HSE06 gives In3GaAl2P6 (space group Cm) a unit cell volume (24 atoms) of 548.8 Å³ and a volume per atom of 22.87 Å³. HSE06 gives CuGaC4N4 (space group P-43m) a unit cell volume of 202.0 Å³, a number of atoms in the cell of 10 and a volume per atom of 20.20 Å³. PBEsol gives Hf2ZrSiO8 (space group Amm2) a unit cell volume (24 atoms) of 254.2 Å³ and a volume per atom of 10.59 Å³. PBEsol predicts that K2TaNbO6 (space group Fm-3m) has a unit cell volume of 507.5 Å³ and a number of formula units Z of 4. r²SCAN+D3(BJ) gives Zr2S (space group P-3m1) a unit cell volume (Z = 1) of 60.07 Å³ and a volume per atom of 20.02 Å³. r2SCAN predicts that NaTl2ScBr6 (space group Fm-3m) has a unit cell volume (Z = 4) of 1287 Å³. PBEsol predicts that CaSnGe3O9 (space group C2) has a unit cell volume of 362.2 Å³, a number of atoms in the cell of 28 and a volume per atom of 12.93 Å³. PBE gives Cu2InScO4 (space group P-3m1) a unit cell volume of 108.9 Å³ and a number of atoms in the cell of 8. HISS gives Rh2CuIn3 (space group Cmmm) a unit cell volume (12 atoms) of 196.8 Å³. PBEsol gives SrIr2In2 (space group I4/mmm) a unit cell volume of 220.5 Å³, a number of formula units Z of 2 and a volume per atom of 22.05 Å³. MACE-MPA-0 (machine-learned potential) gives Li3SbO4 (space group Pmn21) a unit cell volume (16 atoms) of 193.0 Å³. r2SCAN gives bixbyite Al2O3 a unit cell volume of 701.6 Å³ and a number of formula units Z of 16. r²SCAN+rVV10 predicts that Cs2NaI7 (space group I4/mmm) has a unit cell volume (20 atoms) of 958.4 Å³. PBEsol predicts that Ga2GeSiO7 (space group Cm) has a unit cell volume (Z = 2) of 242.8 Å³. r2SCAN gives AlN (space group Fm-3m) a unit cell volume (Z = 4) of 65.63 Å³. PBE predicts that In2GaAl3Sb6 (space group Cm) has a unit cell volume (24 atoms) of 771.0 Å³.